First-principles data

trigonal CaAl2Si2O8 in P-3 was studied in DFT-PBEsol, where its electron band mass equals 0.46 m_0.
rhombohedral Co2GeO4 in R-3m was studied in r2SCAN+U, where its average net Bader charge per Co atom equals 1.42 e, its average net Bader charge per Ge atom equals 2.43 e and its average net Bader charge per O atom equals -1.32 e.
Within DFT-PBEsol, orthorhombic Hg2STe in Pmc21 (at the lattice parameters of Cd2STe) is found to have a K0 of 54 GPa.
Within DFT-r2SCAN, LaRhHg in Cmcm is found to have a ρ_calc of 10.40 g cm⁻³, a formation energy with respect to competing phases of -22 meV atom⁻¹, a cohesive energy of 3.97 eV/atom and a DOS at the Fermi level of 0.50 per eV per atom.
Within DFT-r2SCAN, orthorhombic ScC in Pnma is found to have a ρ_calc of 3.81 g cm⁻³, a formation energy with respect to competing phases of 8 meV atom⁻¹, a cohesive energy of 6.41 eV/atom and a DOS at the Fermi level of 0.27 per eV per atom. As measured, ScC (Fm-3m) has a density of 3.59 g/cm³.
monoclinic Rb2Si2S5 in C2/c was studied in DFT-HSE06, where its calculated VBM–CBM gap equals 4.38 eV.
Sr2PdGe2 in C2/m was studied in DFT-r2SCAN, where its resistivity–mean free path product along the worst axis equals 111 ×10⁻¹⁶ Ω m².
tetragonal SrAg2BS4 in I-42m was studied in DFT-r2SCAN, where its real part of the dielectric constant at a wavelength of 633 nm equals 3.2 and its imaginary part of the dielectric constant at a wavelength of 633 nm equals 1.5.
Within r2SCAN with HSE06 band edges, F_O in orthorhombic Ba2CaPd3O6 in Fmmm (Wyckoff position 32p at (0.19, 0.12, 0.4)) (remark: further charges may be stable) is found to have an unpaired electron number in the q = +1 state of 0.00, an unpaired electron number in the q = 0 state of 1 and an unpaired electron number in the q = -1 state of 0.00.
trigonal Ga2TeSe in P-3m1 (under 2 GPa pressure) was studied in r2SCAN+D3(BJ), where its mean atomic volume equals 25.8 Å3/atom.
A (-111)-oriented surface of monoclinic Pb2NiTeO6 in C2/m was studied in DFT-r2SCAN, where its surface energy per unit area equals 0.72 J/m².
Within r2SCAN with HSE06 band edges, Al_Hf in orthorhombic Ca2HfO4 in Pbam is found to have an E(0/-) - E_VBM of 1.25 eV and an E_CBM - E(0/-) of 4.21 eV.
Within DFT-r2SCAN, rhombohedral Ca3YNi8 in R3m (remark: the magnetic order is undecided) is found to have a magnetization M of 0.11 μB/atom.
Within DFT-r2SCAN, orthorhombic KCuHfS3 in Cmcm is found to have a bulk/shear modulus ratio of 1.56, a longitudinal elastic wave velocity (vl) of 4.14 km s⁻¹, a transverse sound velocity of 2.44 km s⁻¹, an average speed of sound of 2.70 km s⁻¹, a Debye temperature TD of 290 K and a lower limit of lattice thermal conductivity of 0.65 W/(m·K).
Within r2SCAN+rVV10 with HSE06 band edges, a TaN(100) [Fm-3m] contact on HfO2(111) [Fm-3m] (remark: this method failed a lab check: a barrier's change between two metals on one substrate) is found to have an n-type Schottky barrier of 1.43 eV and a p-type Schottky barrier of 4.01 eV.
A (0001)-oriented surface of trigonal ZnPtSbO6 in P-31c (a half-occupied layer of Zn termination above 3 O) was studied in DFT-r2SCAN, where its vacuum work function equals 7.54 eV.